DFT results

rhombohedral silver indium oxide (01-12) with a cubic Pd13Te3(100) overlayer / r²SCAN+rVV10 with HSE06 band edges (remark: this method failed a lab check: a barrier's change between two metals on one substrate) / φ_Bn 0.25 eV / φ_Bp 1.37 eV